crystal & symmetry & theory & phonon-limited resistivity at 300 K [μΩ cm] \\
\hline
WSi & P4/nmm & DFT (r2SCAN) & 15.0 \\
Ag2Al5 & R-3m & DFT (r2SCAN) & 7.1 \\
C$_{2}$Cl$_{5}$Pr$_{4}$ & Immm & DFT (r2SCAN) & 150.0 \\
Heusler InNi$_{2}$Zr & Fm-3m & DFT (r2SCAN) & 45.0 \\
CsCl-type LaTl & Pm-3m & DFT (r2SCAN) & 56.0 \\